Calculated properties

Crystal; Symmetry; Theory; Result
Sn2Si4GeC; Pm; PBEsol; cell volume V (Z = 1) 165.6 Å³
tetragonal Ba4P2O; I4/mmm; r2SCAN; cell volume V (14 atoms) 445.3 Å³
trigonal HfPt2S2Se4; P-3m1; r²SCAN+D3(BJ); "cell volume V 197.7 Å³; number of formula units Z 1"
orthorhombic Os; Cmcm; PET-MAD-S 1.6 (machine-learned potential); "cell volume V 56.22 Å³; number of atoms in the cell 4"
tetragonal Zr4CoAu; I422; MACE-MPA-0 (machine-learned potential); cell volume V (Z = 2) 240.5 Å³
rhombohedral LaIn3; R-3m; PET-OMAD-S (machine-learned potential); "cell volume V (hexagonal axes, 12 atoms) 311.8 Å³; volume per atom 25.98 Å³"
tetragonal Pd5Pt4Ge4; I4/m; r2SCAN; cell volume V (26 atoms) 397.5 Å³
hexagonal Th2Fe2I; P6_3/mmc; r2SCAN; cell volume V (10 atoms) 263.8 Å³
rhombohedral RaPtCl6; R-3m; r²SCANh; cell volume V (hexagonal axes, Z = 3) 639.1 Å³
monoclinic CuF2; P2_1/c; RPBE; "cell volume V 85.08 Å³; number of formula units Z 2"
triclinic Sn2BiF; P1; r²SCAN+rVV10; "cell volume V 455.8 Å³; number of formula units Z 4"
orthorhombic SrCaPd2Ag2; Imm2; GAM; "cell volume V 282.0 Å³; number of atoms in the cell 12"
cubic Ta4GeC3; P-43m; PBE; cell volume V (8 atoms) 130.7 Å³
Cu4GaAsO8; I-4m2; r2SCAN; cell volume V (28 atoms) 305.4 Å³
hexagonal LiZnSb; P63mc; PBEsol; cell volume V (6 atoms) 119.0 Å³
monoclinic Pt2Bi3As; P2_1; PET-OMAD-S (machine-learned potential); cell volume V (12 atoms) 280.7 Å³